* monoclinic ordered BaSn0.5Ge0.5 (P21/m): r2SCAN volume 36.6 Å³ per atom
* hexagonal Y3Mg2Au3 (P63/mcm): r2SCAN states at the Fermi level per eV per atom of its element (Y 4d) 1.12, states at the Fermi level per eV per atom of its element (Au 5d) 0.054
* orthorhombic Hf2ZrN4 (Cmcm): r2SCAN highest polar longitudinal frequency 728 cm-1
* orthorhombic LaAuGa2 (Cmcm): r2SCAN absorption of a small sphere in water (400 to 700 nm) 13 μm²/μm³, absorption of a small sphere in water (700 to 1350 nm) 3.8 μm²/μm³
* tetragonal FeVAsO6 (P42nm), temp. 300 K: r2SCAN+U median free path (heat carriers) 42 nm, median speed (heat carriers) 4.4 km/s, median lifetime (heat carriers) 8.1 ps
* monoclinic Ti8VReOs2B12 (P2/m): PBEsol magnetic moment 0.00 μB per atom
* Nd3Mg4Ge (I4/mcm): r2SCAN (remark: 4f moments left out; the magnetic order is undecided) largest atomic moment 0.16 μB, magnetisation 0.07 T, size of the spin polarisation at Fermi level 7 %
* PrCuGe2 (Cmcm), (131) surface: r2SCAN adsorption energy of whole NH3 in r2SCAN -0.90 eV
* tetragonal Co3RuNi2Ga6 (I4mm): PET-OMat-S (machine-learned potential) elastic Debye temperature 365.4 K
* monolayer antimonene on Pt(100): r2SCAN+rVV10 with HSE06 band edges (remark: this method failed a lab check: a barrier's change between two contacts, against spectra) electron barrier 0.985 eV, hole barrier 0.484 eV
* hilgardite-type Pb2B5O9I: r2SCAN shifted to the HSE06 gap+SOC refractive index at 589 nm (along a) 2.22, refractive index at 589 nm (along b) 2.32, refractive index at 589 nm (along c) 2.01
* monoclinic AuTeI (P21/c): MS2 formation energy -0.11 eV per atom